Simulation summary

formula; symmetry; functional; cell volume V [Å³]; number of atoms in the cell
Zr6PbBi; P-4m2; r²SCAN; 367.7; 16